First-principles data

LDA gives anti-CdI2-type tantalum hemicarbide a conventional cell volume (Z = 1) of 39.96 Å³.